Computed values

* BiSiF7 [P2_1, No. 4]: HSE06 ion-clamped dielectric constant 2.36, optical refractive index 1.54, birefringence 0.015, sub-bandgap reflectance 0.045, electronic polarizability 8.82 Å³ per formula unit
* Ir2FeSi [P4/mmm, No. 123]: r2SCAN occupation n_5d per Ir atom 8.1, mean energy of the filled iridium 5d states measured from the Fermi level -3.83 eV, occupation n_3d per Fe atom 6.5, mean energy of the filled iron 3d states measured from the Fermi level -3.52 eV, occupation n_3p per Si atom 2.7, mean energy of the filled silicon 3p states measured from the Fermi level -6.28 eV
* Li3NdSb2 [P-3m1, No. 164]: r²SCAN + spin-orbit coupling (remark: The undoped crystal's own electrons and holes change the coefficient by 10 μV/K or more up to 10¹⁹ per cm³ at 300 K, up to 10²⁰ at 600 K and up to 10²⁰ at 900 K, and the second set's often at heavier doping and lower temperature too. Those values, of which some even have their sign reversed, hang on the overlap, and on giving electrons and holes the same relaxation time. r2SCAN can close a real gap. In the DFT code and without spin-orbit coupling, HSE06 gives these bands a gap of 0.07 eV) thermoelectric power of the undoped crystal parallel to the a axis at 300 K -85 μV/K, thermoelectric power of the undoped crystal parallel to the a axis at 600 K -88 μV/K, thermoelectric power of the undoped crystal parallel to the a axis at 900 K -80 μV/K, undoped thermopower at 300 K with ∇T along c 16 μV/K, undoped thermopower at 600 K with ∇T along c 34 μV/K, undoped thermopower at 900 K with ∇T along c 49 μV/K
* SrMgSbF [P4/nmm, No. 129], substitutional O on the Sb site (O_Sb): HSE06 transition level ε(+/0) measured from the VBM 1.67 eV, transition level ε(+/0) measured down from the CBM 0.02 eV
* Cs2PuBr5Cl [I4mm, No. 107]: r²SCAN+rVV10 calculated Eg (direct) 1.22 eV
* CoNiAs [Pnma, No. 62]: r2SCAN ε2^inter(0.5 eV) 49, ε2^inter(0.75 eV) 44, ε2^inter(1 eV) 42, ε2^inter(1.25 eV) 32, ε2^inter(1.5 eV) 26, ε2^inter(2 eV) 25
* CsUO2(NO3)3 [R-3c, No. 167]: r2SCAN mean Bader basin volume V_Bader of Cs 36.0 Å3, mean Bader basin volume V_Bader of U 14.8 Å3, mean Bader basin volume V_Bader of N 6.1 Å3, mean Bader basin volume V_Bader of O 16.7 Å3
* Ti2CoP [P2_1/m, No. 11]: r2SCAN real part of the relative permittivity at 633 nm 3.9, imaginary part of the dielectric function at 633 nm 21
* TlSbP2Se6 [P2_1, No. 4]: r²SCAN+rVV10 K0 21 GPa
* TeF4 [P212121]: r2SCAN net magnetic moment μ 0.00 Bohr magnetons per atom
* Ba2BiInS5 [Cmc2_1, No. 36], Bi-on-Ba antisite defect (Bi_Ba), Wyck. 4a, frac. coords. 0 0.11 0: r²SCAN+rVV10 with HSE06 band edges unpaired electron count at charge +1 0.00, unpaired electron count at charge 0 1
* Ba2ZnAsN [P2_1/m, No. 11], electrons in the conduction band: HSE06 + spin-orbit coupling maximum PF/τ at 300 K 15 ×10¹⁰ W/(m K² s), maximum PF/τ at 600 K 35 ×10¹⁰ W/(m K² s), maximum PF/τ at 900 K 51 ×10¹⁰ W/(m K² s)
* FeTe3O7Cl [P2_1/c, No. 14]: the RPA on the spins' coupling (on r²SCAN+U's orbitals) E_AFM − EFM (RPA) -19 meV per magnetic atom
* C4H8N2O4 [Pbca]: HSE06 calculated Eg (direct) 6.43 eV, calculated E_gap with SO coupling 6.43 eV
* behierite (TaBO4), electrons in the conduction band: HSE06 + spin-orbit coupling thermoelectric power at 900 K and a carrier density of 1e+18 cm⁻³ -867 μV/K, thermoelectric power at 900 K and a carrier density of 1e+19 cm⁻³ -669 μV/K, thermoelectric power at 900 K and a carrier density of 1e+20 cm⁻³ -470 μV/K, thermoelectric power at 900 K and a carrier density of 1e+21 cm⁻³ -270 μV/K
* Pd9InAl2 [P4/mmm]: r2SCAN ε2^inter(3 eV) 12, ε2^inter(5 eV) 5.7
* BaPdZn2 [R-3m]: r2SCAN mean Bader basin volume V_Bader of Ba 30.6 Å3, mean Bader basin volume V_Bader of Pd 27.1 Å3, mean Bader basin volume V_Bader of Zn 19.4 Å3
* Mo2Al2C [P6_3/mmc, No. 194]: BEEF-vdW heat of formation -0.15 eV atom⁻¹
* Ba2Fe3O7 [P-42_1m, No. 113]: r2SCAN K0 79 GPa
* Co3PdNi2 [P-6m2, No. 187]: PBEsol heat of formation 0.08 eV atom⁻¹
* Nb2C (01-11) surface [P-3m1, No. 164], top layer Nb, then C: r2SCAN surface energy σ 2.46 J/m2
* Sc3NiGa3Sn2 [P-62m, No. 189]: r2SCAN Sc 3d PDOS at EF (states/eV/Sc atom) 0.86, Ni 3d PDOS at EF (states/eV/Ni atom) 0.96, Ga 4s PDOS at EF (states/eV/Ga atom) 0.098, Ga 4p PDOS at EF (states/eV/Ga atom) 0.22, Sn 5s PDOS at EF (states/eV/Sn atom) 0.029, Sn 5p PDOS at EF (states/eV/Sn atom) 0.25
* TaCoGe [P-43m, No. 215]: MACE-MPA-0 (machine-learned potential) mean atomic volume 16.1 Å³ per atom
* LiSi2N3 [Cmc2_1, No. 36]: r2SCAN (remark: signs depend on the cell's orientation) second-order NLO tensor element d31 1.36 pm/V, second-order NLO tensor element d32 0.56 pm/V, second-order NLO tensor element d33 -0.30 pm/V